First-principles data

MoO(P2O7) [P21/c] | r²SCAN | volume per atom 14.5 Å³/atom